Calculated properties

Cs2NaAl3F12 (cesium sodium aluminum fluoride) in R-3m, p-type carriers / HSE06 + SOC (remark: The holes are so heavy that they may hop rather than move in bands, which the calculation assumes) / S (900 K, doping 1e+18 cm⁻³) 920 μV/K / S (900 K, doping 1e+19 cm⁻³) 721 μV/K / S (900 K, doping 1e+20 cm⁻³) 523 μV/K / S (900 K, doping 1e+21 cm⁻³) 325 μV/K
SnTa2O6 in C2/m, electrons / r2SCAN + SOC / S (900 K, doping 1e+18 cm⁻³) -751 μV/K / S (900 K, doping 1e+19 cm⁻³) -553 μV/K / S (900 K, doping 1e+20 cm⁻³) -357 μV/K / S (900 K, doping 1e+21 cm⁻³) -173 μV/K